Calculated properties

formula  symmetry  method  result
KCaSiO3(OH)  P2_1  DFT (r2SCAN)  V/N 12.7 Å³ per atom
Ba8PdPt2In  P2/m  DFT (r2SCAN)  compression modulus 20 GPa